Simulation summary

TlCuMn2Te4 (space group Imma, No. 74) / r2SCAN+rVV10 / net magnetic moment per f.u. 8.21 Bohr magnetons
cubic perovskite SrFeO3 (space group Pm-3m) / optPBE-vdW / total magnetic moment per formula unit 3.45 μB
Ac2O3 (space group Ia-3, No. 206) / DFT-r2SCAN / total magnetic moment per formula unit 0.00 μB
C16H20Cl2CuN8O6 (space group P-1, No. 2) / r2SCAN+rVV10 / net moment per formula unit 1.00 μB
SrFe2N3 (space group Cc) / DFT-r2SCAN / magnetic moment per formula unit 0.00 μB
monoclinic double perovskite Sr2CrSbO6 (space group C2/m, No. 12) / optPBE-vdW (remark: other calculations of this phase find no net moment) / total spin moment 3.0 μB per formula unit
Rb2Sc(HPO3)2Cl (space group P-3m1, No. 164) / DFT-r2SCAN / net moment per formula unit 0.00 μB
Ta2CrFe (space group P42/mmc, No. 131) / DFT-PBEsol / total spin moment per formula unit 0.19 μB